Within r2SCAN+rVV10, Ag2TeSe2 [C2/m, No. 12] is found to have a unit cell volume of 239.7 Å³, a number of atoms in the cell of 10 and a volume per atom of 23.97 Å³.

Within PET-MAD-S 1.6 (machine-learned potential), BaGe2P2 [I4/mmm] is found to have a unit cell volume (Z = 2) of 239.3 Å³.

Within r2SCAN+rVV10, Pb2OS [P21/m, No. 11] is found to have a unit cell volume (8 atoms) of 183.3 Å³ and a volume per atom of 22.91 Å³.

Na3CaCuMo3O12 [Ia-3, No. 206] was studied in r2SCAN, where its unit cell volume equals 2200 Å³ and its number of formula units Z equals 8.

Within r2SCANh, orthorhombic BaI2 [Pnma] is found to have a unit cell volume (12 atoms) of 517.6 Å³.

Ag8Cu [P-1, No. 2] was studied in r2SCAN, where its unit cell volume (9 atoms) equals 150.1 Å³.

Within MACE-MPA-0 (machine-learned potential), Li2PBiO6 [R3, No. 146] is found to have a unit cell volume (hexagonal axes, Z = 3) of 323.4 Å³.

Sr4La2Bi2Mg3NiTa2Sb2O24 [P-1, No. 2] was studied in r2SCANh, where its unit cell volume equals 504.0 Å³, its number of atoms in the cell equals 40 and its volume per atom equals 12.60 Å³.

Within r2SCAN, KCuCl2 [I4/mcm, No. 140] is found to have a unit cell volume (16 atoms) of 418.1 Å³.

Within r2SCAN, CsInBr2 [C2/c, No. 15] is found to have a unit cell volume (16 atoms) of 678.9 Å³.

Fe6Co2PtNi [P4mm, No. 99] was studied in EAM (force field) (remark: doubtful: it relaxed to a cell whose proportions differ from the given one's by over 8%), where its unit cell volume (10 atoms) equals 115.7 Å³.

Within PBEsol, FePI [Pmn21, No. 31] is found to have a unit cell volume of 104.2 Å³ and a number of atoms in the cell of 6.

NaOsF6 [R-3] was studied in r2SCAN, where its unit cell volume (hexagonal axes) equals 314.3 Å³ and its number of atoms in the cell equals 24.

Sb5Te2 [I4/mmm, No. 139] was studied in r2SCAN+D3(BJ), where its unit cell volume equals 433.5 Å³ and its number of formula units Z equals 2.

Sn6S2OTe3 [C2/m, No. 12] was studied in PET-MAD-S 1.6 (machine-learned potential), where its unit cell volume equals 638.6 Å³, its number of atoms in the cell equals 24 and its volume per atom equals 26.61 Å³.

Within PET-OMAD-S (machine-learned potential), PtAu [Imma, No. 74] is found to have a unit cell volume of 254.2 Å³ and a number of atoms in the cell of 16.